First-principles data

monoclinic KTlO (C2/m), -2.4% uniaxial strain parallel to [010] by WC → electron band mass 0.38 mₑ
trigonal Sn$_{2}$Sb$_{2}$Se$_{5}$ (P$\bar{3}$m1) by r2SCAN+rVV10 → electric field gradient (EFG) V$_{zz}$ at tin nuclei -0.35 ×10²¹ V/m², tin electric field gradient (EFG) asymmetry parameter 0.00, electric field gradient (EFG) V$_{zz}$ at antimony nuclei -2.63 ×10²¹ V/m², antimony electric field gradient (EFG) asymmetry parameter 0.00, magnitude of e²qQ/h at the Sb site 34.5 MHz, highest-frequency Sb NQR line 10.4 MHz
tetragonal SrCuSF (P4/nmm) by r²SCAN → bulk modulus 75 GPa
Ca2AsI (R-3m), on the lattice of Ca2PI by GGA-PBEsol → lowest zone-centre optic mode frequency (negative when imaginary) 70.55 cm^-1
NiRh3B2 (Ibam) by r²SCAN → average Bader volume of Ni 11.2 Å3, average Bader volume of Rh 14.4 Å3, average Bader volume of B 6.8 Å3
Fm-3m HfN(100) on Im-3m Fe(100) by r2SCAN+rVV10 → W$_{sep}$ 2.24 J m⁻², minimum interfacial distance 2.14 Å, Φ(HfN) − Φ(Fe) -1.67 eV
monoclinic RbVBr$_{6}$ (C2/m) by HSE → lowest zone-centre optic mode frequency (negative when imaginary) 18.66 cm^-1
monoclinic C$_{6}$H$_{8}$CdI$_{2}$N$_{4}$(100) surface (C2/c), H termination above C by r2SCAN+rVV10 → surface energy γ 0.11 J m⁻²
orthorhombic CdBeS$_{2}$ (Pna2$_{1}$), substitutional lithium impurity at the cadmium site by r2SCAN with HSE06 band edges (remark: further charges may be stable) → spectral width of the emission at room temperature (e⁻ capture, initial q = 0) 0.42 eV
orthorhombic Y$_{2}$Mg (Cmcm) by r²SCAN → ρ × λ (worst axis) 25.5 ×10⁻¹⁶ Ω m²
cubic Sr$_{2}$P$_{7}$I (P2$_{1}$3) by HSE → computed smallest direct gap 2.81 eV, computed band gap including spin-orbit coupling 2.77 eV, computed lowest direct bandgap including spin-orbit interaction 2.79 eV
triclinic Mn$_{3}$Se$_{2}$S$_{2}$ (P$\bar{1}$) by r²SCAN → Pugh's ratio B/G 1.92, longitudinal speed of sound 4.26 km/s, speed of sound (transverse waves) 2.36 km/s, mean sound velocity v$_{m}$ 2.63 km/s, Debye temperature T$_{D}$ 290 K, minimal lattice thermal conductivity (k$_{min}$) 0.69 W/m-K
rhombohedral Mn$_{2}$PtAuSb$_{2}$ (R3m) by r²SCAN → absolute local spin moment on Mn including SOC 4.26 μB, absolute local spin moment on Pt including SOC 0.16 μB, total spin moment (SOC included) 9.06 μB per formula unit
Rb₂CeCl₈ (C2/m) by r2SCAN+rVV10 → Cl–Cl nearest-neighbor distance 2.06 Å, shortest Ce–Cl bond length 2.62 Å, shortest Rb–Cl bond length 3.17 Å
triclinic Ba$_{3}$AgAu (P$\bar{1}$) by r²SCAN → computed band gap including spin-orbit coupling 0.00 eV
hexagonal Ti$_{3}$Co$_{13}$ (P$\bar{6}$m2) by SOGGA → net magnetic moment μ 0.95 μB/atom
monoclinic Au$_{8}$Zn$_{2}$Mg (C2/m) by HSE → DOS within ~0.4 eV of E$_{F}$ 0.215 states/eV per atom
La3NiAl3Si2 (P-62m) by r²SCAN → average Bader volume of La 22.2 Å3, average Bader volume of Ni 21.3 Å3, average Bader volume of Al 17.1 Å3, average Bader volume of Si 28.2 Å3
orthorhombic Cl (Pbca) by DFT-LDA (remark: doubtful: it relaxed to a cell whose proportions differ from the given one's by over 8%) → electron band mass 1.41 mₑ
trigonal Ga$_{2}$AlP$_{2}$As (P3m1) by HSE → computed E$_{g}$^dir 2.432 eV
monoclinic Hf$_{2}$Ti$_{2}$Ge$_{3}$ (C2/m) by r²SCAN → mean atomic volume 17.7 Å³/atom
monoclinic Ag$_{2}$CdSnSe$_{4}$ (Pc) by phonons at Γ and the response to a field (r2SCAN) → total (electronic + ionic) dielectric constant passed to AMSET 11.2, ħω_po 21 meV
tetragonal Ni$_{2}$PdF$_{6}$ (P4$_{2}$/mnm) by r2SCAN+U → AFM–PM transition temperature T$_{N}$ 85 K, mean-field critical temperature 119 K, paramagnetic Curie–Weiss temperature -147 K, magnon band width 36 meV, speed of the fastest magnons 11 km/s, minimum spin-wave velocity 6.3 km/s
monoclinic Li$_{3}$UV$_{2}$S$_{6}$ (C2/m) by r²SCAN → E$_{hull}$ 0.0 meV per atom, cohesive energy 4.67 eV atom⁻¹, theoretical density 4.35 g/cc, formation energy E$_{f}$ calculated with spin–orbit coupling (SOC) -1.567 eV atom⁻¹